Simulation summary

r²SCAN predicts that Mn$_4$Li$_2$KRbAs$_4$ (space group Pmma, #51) has a unit cell volume of 528.0 Å³ and a number of formula units Z of 2.
r²SCAN gives W$_2$SrBaO$_8$ (space group I-4m2, #119) a unit cell volume of 435.2 Å³, a number of formula units Z of 2 and a volume per atom of 18.13 Å³.
r²SCAN predicts that ordered Mg$_3$Sb$_{1.5}$As$_{0.5}$ (space group R-3m, #166) has a unit cell volume (hexagonal axes) of 822.6 Å³ and a number of atoms in the cell of 30.
PET-MAD-S 1.6 (machine-learned potential) predicts that V$_3$ZrSi$_4$ (space group Pm, #6) has a unit cell volume of 112.8 Å³ and a number of formula units Z of 1.
HSEsol gives MnPb$_2$O$_4$ (space group P-42$_1$c, #114) a unit cell volume of 821.0 Å³, a number of atoms in the cell of 56 and a volume per atom of 14.66 Å³.
PBEsol gives LuGaB2O6 (space group R-3) a unit cell volume (hexagonal axes) of 296.2 Å³ and a number of formula units Z of 3.
r²SCAN predicts that CoAsS (space group Pca2$_1$, #29) has a unit cell volume of 172.0 Å³ and a number of formula units Z of 4.
PBEsol gives Ag7AuGa2Sb (space group Cm) a unit cell volume (22 atoms) of 378.9 Å³.
r²SCAN gives Ti$_{16}$CaC$_8$As$_7$ (space group P-6m2, #187) a unit cell volume (32 atoms) of 433.3 Å³.
HSE06 predicts that ZrCs$_2$F$_6$ (space group P-3m1, #164) has a unit cell volume (9 atoms) of 184.8 Å³ and a volume per atom of 20.53 Å³.
PBEsol predicts that InBr (space group Pm-3m) has a unit cell volume of 57.90 Å³ and a number of formula units Z of 1.
r2SCAN+rVV10 gives CrWO$_6$ (space group Amm2, #38) a unit cell volume (Z = 2) of 214.7 Å³.
r²SCAN predicts that YNbSi (space group P4/nmm) has a unit cell volume of 124.9 Å³ and a number of formula units Z of 2.
PET-OMat-S (machine-learned potential) predicts that Zn$_3$Si$_2$GeN$_6$ (space group P31m, #157) has a unit cell volume (Z = 1) of 134.0 Å³ and a volume per atom of 11.16 Å³.
PET-MAD-S 1.6 (machine-learned potential) gives AlInLi$_2$Se$_3$S (space group Cm, #8) a unit cell volume of 376.9 Å³, a number of formula units Z of 2 and a volume per atom of 23.56 Å³.
PBEsol predicts that Ag$_3$NaK$_2$C$_6$ (space group C2/m, #12) has a unit cell volume of 524.1 Å³ and a number of formula units Z of 2.
r2SCAN+rVV10 predicts that BaPd2Al3 (space group P6/mmm) has a unit cell volume of 119.1 Å³, a number of formula units Z of 1 and a volume per atom of 19.85 Å³.
PBE gives NiAs-type RhTe a unit cell volume of 81.40 Å³, a number of atoms in the cell of 4 and a volume per atom of 20.35 Å³.
RPBE gives B1 InP a unit cell volume (8 atoms) of 173.6 Å³.
r2SCAN+U gives Mg10Ni5Sc4O21 (space group C2/c) a unit cell volume (Z = 4) of 1595 Å³.
rev-vdW-DF2 gives ZrP2O6F2 (space group P-3m1) a unit cell volume (11 atoms) of 151.7 Å³.
PBEsol predicts that MgZn2In2Se6 (space group P1) has a unit cell volume (11 atoms) of 283.4 Å³.
SevenNet-0 (machine-learned potential) gives AlCr$_2$TiC$_2$ (space group P6$_3$/mmc, #194) a unit cell volume (Z = 2) of 131.5 Å³.
r²SCAN gives LiMgRhPd (space group P3m1) a unit cell volume (4 atoms) of 58.24 Å³.